| formula | symmetry | method | result |
|---|---|---|---|
| Bi₂Ca₃O | Pbam, orthorhombic | r²SCAN+rVV10 | shear modulus G 18 GPa; Young's modulus 48 GPa |
| ScPd6Cu | P4/mmm | r2SCAN | shear modulus G 52.5 GPa; Young's modulus 142 GPa; ν 0.36; mass density 10.4 g/cc; bulk modulus (K) 167 GPa; A^U 1.5 |
| GeSr₄Zn₃ | Pmm2, orthorhombic | r2SCAN | shear modulus G 16.0 GPa; Young's modulus 40.6 GPa; ν 0.27; mass density 4.17 g/cc; bulk modulus (K) 28.4 GPa; A^U 0.50 |
| Cs₂P₂Si | Ibam, orthorhombic | r2SCAN | shear modulus G 8 GPa; Young's modulus 22 GPa |
| ScIn5O8 | R-3m | r²SCAN+rVV10 | shear modulus G 55 GPa; Young's modulus 146 GPa |
| MnS₆Ti₂ | C2/m, monoclinic | r²SCAN+rVV10 | shear modulus G 21 GPa; Young's modulus 53 GPa |
| BrNZn₂ | Pna2₁, orthorhombic | r2SCAN | shear modulus G 24.3 GPa; Young's modulus 62.8 GPa; ν 0.29; mass density 5.17 g/cc; bulk modulus (K) 48.6 GPa; A^U 0.77 |
| CaAuAl2 | Cmcm | r2SCAN | shear modulus G 46.3 GPa; Young's modulus 114 GPa; ν 0.23; mass density 6.01 g/cc; bulk modulus (K) 67.1 GPa; A^U 0.76 |
| Gd₂O₄SiTe | Pbcm, orthorhombic | r2SCAN | shear modulus G 57.6 GPa; Young's modulus 149 GPa; ν 0.29; mass density 7.29 g/cc; bulk modulus (K) 118 GPa; A^U 0.07 |
| Al₆FeSi₂ | P6̄2m, hexagonal | r2SCAN | shear modulus G 65 GPa; Young's modulus 162 GPa |
| As₄Ni₃PdTi₂Zr | Pm, monoclinic | r2SCAN | shear modulus G 64.7 GPa; Young's modulus 169 GPa; ν 0.30; mass density 7.42 g/cc; bulk modulus (K) 143 GPa; A^U 0.10 |
| COSc₆Zn₂ | Fm3̄m, cubic | r2SCAN | shear modulus G 83.9 GPa; Young's modulus 198 GPa; ν 0.18; mass density 4.12 g/cc; bulk modulus (K) 104 GPa; A^U 0.00 |
| Ni₉Si₃Y | C2/m, monoclinic | r2SCAN | shear modulus G 84.7 GPa; Young's modulus 222 GPa; ν 0.31; mass density 7.61 g/cc; bulk modulus (K) 195 GPa; A^U 0.31 |
| CdGaNO | Pna2₁, orthorhombic | r²SCAN+rVV10 | shear modulus G 49 GPa; Young's modulus 131 GPa |
| tau-boride AlB₁₄Ni₂₀ | - | r2SCAN | shear modulus G 105 GPa; Young's modulus 280 GPa; ν 0.33; mass density 7.59 g/cc; bulk modulus (K) 270 GPa; A^U 0.05 |
| LaMg₆Zn₆ | Immm, orthorhombic | r2SCAN | shear modulus G 43.6 GPa; Young's modulus 105 GPa; ν 0.20; mass density 4.60 g/cc; bulk modulus (K) 59.2 GPa; A^U 0.18 |